DFT results

We ran DFT-r2SCAN on Al3Ga2Pt3Si (space group Imm2, no. 44) and found that its lowest of the three principal plasma energies is 6.47 eV, its flat-surface absorptance averaged over the solar spectrum is 21 %, its −ε_1/ε_2 at 532 nm is 2.44, its 532 nm reflectivity is 78 %, its visible light transmission (VLT) at 10 nm film thickness is 60 % and its polarization-dependent reflectance difference (532 nm) is 3 points.